DFT results

Within DFT-r2SCAN, HfZrAl6 (I4mm) is found to have a L* value of 81, a colour parameter a* of 1, a colour coordinate b* of 2 and a chroma (C*ab) of 2.